DFT results

compound	space group	functional	remark	result
trigonal B2SSe3W	P3m1	rev-vdW-DF2	-	cell volume 121.9 Å³; number of atoms in the cell 7
monoclinic LiMo3Se3 (lithium molybdenum selenide)	C2/m	r²SCAN	-	unit cell volume 609.8 Å³; number of formula units Z 4
tetragonal O8SnSr4W	P4/mmm	GGA-PBEsol	-	unit cell volume (14 atoms) 200.6 Å³; volume per atom 14.33 Å³
orthorhombic B4Fe2Mn	Immm	r2SCAN+rVV10	doubtful	unit cell volume (Z = 2) 109.3 Å³; volume per atom 7.806 Å³
cubic Au2HfIn	Fm-3m	GGA-PBEsol	-	cell volume V 299.8 Å³; number of formula units Z 4
rhombohedral Ba3O6Se	R-3	GGA-PBEsol	-	unit cell volume (hexagonal axes) 465.9 Å³; number of atoms in the cell 30
tetragonal C2SiZr	P4/mmm	PW91	-	conventional cell volume (4 atoms) 45.83 Å³
Sr7MgTi12O32	Cm	HSE	-	unit cell volume (104 atoms) 1360 Å³
orthorhombic AgCu3O4	Fmmm	r²SCAN	-	unit cell volume (Z = 4) 373.7 Å³
Mg2LaPd2	Fmmm	SOGGA	-	volume of the conventional unit cell (20 atoms) 415.9 Å³; volume per atom 20.79 Å³
monoclinic H2LiO2P	C2/m	MACE-MPA-0+D3(BJ) (machine-learned potential)	doubtful: it relaxed to a cell whose proportions differ from the given one's by over 8%	cell volume V (Z = 4) 311.3 Å³
rhombohedral Al6MoO12	R-3	GGA-PBEsol	-	unit cell volume (hexagonal axes, Z = 3) 516.4 Å³; volume per atom 9.060 Å³